Crystal  Symmetry  System  Theory  Remark  Result  expt.
TaNb6W  P4/mmm  -  r2SCAN  -  volume 18 A^3/atom  -
Mg30CdCoO32  P4/mmm  -  Boltzmann equation in r2SCAN+U  without scattering by spins  r2SCAN+U Boltzmann-transport phonon thermal conductivity anisotropy factor (highest/lowest direction) at room temperature 1.02; lattice thermal conductivity along the least conductive direction at room temperature (BTE, r2SCAN+U) 21.96 W/(m K); mean phonon thermal conductivity κ_ph at room temperature calculated using r2SCAN with a Hubbard U correction 22.1 W/(m K)  -
Zr2Ti3Ge4  P21/c  -  r2SCAN  metallic, and in good metals electrons carry most of the heat  ratio of bulk modulus to shear modulus 1.52; speed of sound (longitudinal) 6.31 km s⁻¹; transverse wave speed c_T 3.74 km s⁻¹; Debye-averaged speed of sound 4.14 km s⁻¹; Θ_D 479 K; theoretical minimum κ_L 1.2 W/(m K)  -
Y6Mg5Ga  Cmmm  -  r2SCAN  -  orbital-resolved DOS at E_F for Y 4d (eV⁻¹ per Y atom) 1.58; orbital-resolved DOS at E_F for Ga 4s (eV⁻¹ per Ga atom) 0.018; orbital-resolved DOS at E_F for Ga 4p (eV⁻¹ per Ga atom) 0.31  -
Au3ScO6  P-1  scandium interstitial, Δμ from equilibrium with the host's decomposition products  r2SCAN with HSE06 band edges  further charges may be stable  formation energy (E_F = E_g/2) 4.37 eV  -
Sr3Ni2In3  Cmcm  -  r2SCAN  -  interband ε_2 at 3 eV 6.4; interband ε_2 at 5 eV 3.5  -
BeCN2(110)  I-42d  13.6 Å slab  r2SCAN+D4  -  CBM depth below vacuum 2.0 eV  -
cubic TmNiSb(100)/cubic SrTiO3(100) interface  -  -  r2SCAN+rVV10 with HSE06 band edges  4f levels left out  valence band offset (TmNiSb relative to SrTiO3) 3.28 eV; conduction band offset (TmNiSb relative to SrTiO3) 0.326 eV  -
CaO  Pm-3m  -  HSE06  doubtful: it includes the strain energy of another functional's geometry  ΔE_f -2.5 eV/atom  CaO (cubic, Fm-3m): formation enthalpy = -635.5 kJ/mol (293 K)
zinc-blende CdTe  F-43m  on the r2SCAN+rVV10 structure  r2SCAN with spin-orbit coupling  by independent particles and with the shift to HSE06's gap  electronic contribution to the dielectric constant 7.23  electronic permittivity = 7.13
ScMgPtGa  F-43m  -  r2SCAN  -  plasma frequency ω_p 6.07 eV; rms band velocity at the Fermi level 7.38 ×10⁵ m/s; ρλ 10.3 ×10⁻¹⁶ Ω m²  -
AgAsSe2(11-20)  R-3m  AgAsSe2-terminated, with AgAsSe2 beneath, from the bulk band edges  HSE06  -  CBM depth below vacuum 4.5 eV  -